{"compound": "TaTi", "space_group": "No. 221", "method": "r²SCAN", "unit-cell volume (2 atoms) [Å³]": 34.76, "volume per atom [Å³]": 17.38}
{"compound": "Mg4IrPtAl2", "space_group": "No. 187", "method": "PET-OMAD-S (machine-learned potential)", "volume of the unit cell [Å³]": 139.6, "number of formula units Z": 1}
{"compound": "CdSb", "space_group": "No. 61", "method": "MACE-MPA-0 (machine-learned potential)", "unit-cell volume (Z = 8) [Å³]": 485.5}
{"compound": "CdBe3Te4", "space_group": "No. 31", "method": "r2SCAN+rVV10", "volume of the conventional unit cell [Å³]": 400.5, "number of formula units Z": 2}
{"compound": "TbB2C2", "space_group": "No. 127", "method": "r²SCAN", "conventional cell volume [Å³]": 102.6, "number of atoms in the cell": 10, "volume per atom [Å³]": 10.26}
{"compound": "SnGe6Si", "space_group": "P3m1", "method": "SevenNet-0 (machine-learned potential)", "volume of the conventional unit cell [Å³]": 197.4, "number of formula units Z": 1}
{"compound": "ordered Ga0.6Al0.4N", "space_group": "No. 44", "method": "r²SCAN", "unit cell volume [Å³]": 219.7, "number of atoms in the cell": 20}
{"compound": "ScInSi2O7", "space_group": "C2", "method": "GGA-PBE", "volume of the conventional unit cell [Å³]": 266.4, "number of formula units Z": 2}
{"compound": "Li3Mg", "space_group": "Fm-3m", "method": "PBE+D4", "volume of the unit cell (16 atoms) [Å³]": 326.4, "volume per atom [Å³]": 20.40}
{"compound": "ordered CdBr1.5Cl0.5", "space_group": "No. 42", "method": "SevenNet-l3i5+D3(BJ) (machine-learned potential)", "conventional cell volume (24 atoms) [Å³]": 777.0}
{"compound": "V4InZnC2", "space_group": "P-6m2", "method": "HSE", "unit cell volume (Z = 1) [Å³]": 98.93}
{"compound": "NiAs-type AlAs", "space_group": "P63/mmc", "method": "revTPSS", "volume of the unit cell (4 atoms) [Å³]": 72.08}
{"compound": "Sr2SiB2O7", "space_group": "No. 113", "method": "HSE", "unit cell volume [Å³]": 266.4, "number of atoms in the cell": 24}
{"compound": "NaMnTe2", "space_group": "No. 166", "method": "r²SCAN", "volume of the conventional unit cell (hexagonal axes, Z = 3) [Å³]": 325.4}
{"compound": "Mo4AlGeC2", "space_group": "No. 187", "method": "HSEsol", "unit cell volume (8 atoms) [Å³]": 102.9, "volume per atom [Å³]": 12.86}
{"compound": "ordered Sn0.75Ge0.25O", "space_group": "No. 8", "method": "rev-vdW-DF2", "unit cell volume [Å³]": 274.8, "number of atoms in the cell": 16}
{"compound": "TaZr2Si3C6", "space_group": "P3m1", "method": "PET-MAD-S 1.6 (machine-learned potential)", "volume of the conventional unit cell [Å³]": 155.4, "number of atoms in the cell": 12}
{"compound": "TaZrSTe3", "space_group": "No. 156", "method": "vdW-DF3-opt2", "unit cell volume [Å³]": 156.0, "number of formula units Z": 1, "volume per atom [Å³]": 26.01}
{"compound": "SrNi4In2", "space_group": "No. 140", "method": "r²SCAN", "unit-cell volume (28 atoms) [Å³]": 486.4}
{"compound": "BaPdGaSi2", "space_group": "No. 107", "method": "HSE", "unit cell volume [Å³]": 206.1, "number of formula units Z": 2}
{"compound": "CuMn2InTe4", "space_group": "No. 121", "method": "r²SCAN", "unit cell volume (16 atoms) [Å³]": 492.3}
{"compound": "SCl6", "space_group": "No. 229", "method": "LDA", "unit cell volume (Z = 2) [Å³]": 331.9}
{"compound": "Sn5Si2C", "space_group": "No. 156", "method": "r2SCAN+SOC", "conventional cell volume (8 atoms) [Å³]": 209.4, "volume per atom [Å³]": 26.17}
{"compound": "Al3GaS4F4", "space_group": "P3m1", "method": "PET-MAD-S 1.6+D3(BJ) (machine-learned potential)", "cell volume V [Å³]": 226.0, "number of atoms in the cell": 12}
{"compound": "PtAu", "space_group": "No. 166", "method": "HSE", "unit cell volume (hexagonal axes, Z = 3) [Å³]": 97.39}
{"compound": "InCo3Ga2O9", "space_group": "Cmcm", "method": "PBE+U", "volume of the conventional unit cell [Å³]": 657.0, "number of formula units Z": 4, "volume per atom [Å³]": 10.95}
{"compound": "kröhnkite-type Na2Cd(SO4)2·2H2O", "method": "r²SCAN", "volume of the unit cell [Å³]": 406.6, "number of atoms in the cell": 38}
{"compound": "Ta7W5", "space_group": "No. 65", "method": "GGA-PBEsol", "cell volume [Å³]": 400.4, "number of atoms in the cell": 24, "volume per atom [Å³]": 16.68}
{"compound": "KNa2LaI6", "space_group": "R3", "method": "r²SCAN", "unit cell volume (hexagonal axes) [Å³]": 1309, "number of atoms in the cell": 30}
{"compound": "Ca2CuO3", "space_group": "No. 71", "method": "HSE06+D3", "conventional cell volume [Å³]": 144.0, "number of formula units Z": 2}
{"compound": "Ba2Sr2Ga5AlO12Te", "space_group": "No. 5", "method": "r²SCAN", "unit cell volume (46 atoms) [Å³]": 908.5}
{"compound": "BiNiO3", "space_group": "No. 161", "method": "MACE-MPA-0 (machine-learned potential)", "remark": "doubtful: it relaxed to a cell whose proportions differ from the given one's by over 8%", "conventional cell volume (hexagonal axes) [Å³]": 380.9, "number of formula units Z": 6}